MgZnO2 (space group P4/mmm); PW91; volume of the conventional unit cell: 39.76 Å³; number of formula units Z: 1; volume per atom: 9.940 Å³